Computed values

crystal & symmetry & method & remark & result \\
\hline
YZnPO & R-3m & GGA-PBEsol & - & unit cell volume (hexagonal axes, 24 atoms) 384.4 Å³ \\
GeSi5P7N & Pm & PET-OMat-S (machine-learned potential) & - & volume of the unit cell (Z = 1) 297.7 Å³ \\
LiH3N3C3O3Cl & R3m & MACE-MPA-0 (machine-learned potential) & - & cell volume (hexagonal axes, 42 atoms) 510.3 Å³ \\
IrCuAl4 & #166 & r²SCAN & - & volume of the conventional unit cell (hexagonal axes) 294.0 Å³; number of formula units Z 3 \\
Mo3W3Si2 & #155 & GGA-PBEsol & - & unit cell volume (hexagonal axes) 348.7 Å³; number of formula units Z 3; volume per atom 14.53 Å³ \\
Co4AlB4 & #71 & r²SCAN & - & volume of the conventional unit cell 150.7 Å³; number of formula units Z 2 \\
Au2ZnSb & #160 & rev-vdW-DF2 & - & unit-cell volume (hexagonal axes) 250.1 Å³; number of formula units Z 3 \\
Al4CO4 & #36 & PET-MAD-S 1.6 (machine-learned potential) & - & conventional cell volume 445.1 Å³; number of atoms in the cell 36 \\
Y2TiPt2In3 & #38 & r²SCAN & - & unit cell volume (16 atoms) 345.0 Å³ \\
Al8P3NAs4 & R3m & GFN1-xTB (tight binding) & - & unit cell volume (hexagonal axes, Z = 3) 972.8 Å³; volume per atom 20.27 Å³ \\
CdZn5Se4Te2 & #157 & PET-MAD-S 1.6+D3(BJ) (machine-learned potential) & - & cell volume V 301.4 Å³; number of atoms in the cell 12 \\
Y2CN2O2 & P-3m1 & SevenNet-l3i5 (machine-learned potential) & - & volume of the conventional unit cell (7 atoms) 99.87 Å³ \\
CrMoAu10 & C2/m & GGA-PBEsol & doubtful & volume of the conventional unit cell (Z = 2) 400.1 Å³ \\
CaMgPt2P2 & #164 & r²SCAN & - & cell volume 111.1 Å³; number of formula units Z 1 \\
SnSi3O8 & Immm & r²SCAN & - & cell volume (24 atoms) 213.0 Å³ \\
chalcopyrite ZnSnP2 & #122 & r²SCAN & - & cell volume (16 atoms) 361.4 Å³ \\
PtSn2V2Se10 & #8 & rVV10 & doubtful & unit cell volume 716.3 Å³; number of atoms in the cell 30 \\
Gd3Ni2 & #148 & r²SCAN & - & cell volume V (hexagonal axes, Z = 9) 1029 Å³; volume per atom 22.86 Å³ \\
L10 PdZn & P4/mmm & vdW-DF3-opt1 & - & volume of the conventional unit cell (Z = 1) 27.65 Å³ \\
MnPtO4 & #2 & r2SCAN+rVV10 & - & volume of the conventional unit cell (6 atoms) 65.87 Å³ \\
Hf2MnPt9 & #123 & HSE & - & unit cell volume (Z = 1) 188.5 Å³ \\
Ir3SeSTe4 & #8 & SevenNet-l3i5 (machine-learned potential) & - & unit cell volume (Z = 2) 408.8 Å³ \\
CuAu-I ordered InGaAs2 & #115 & GGA-PBE & - & unit cell volume 107.0 Å³; number of formula units Z 1 \\
ScFe10Si2 & #71 & r²SCAN & - & unit cell volume (Z = 2) 324.7 Å³ \\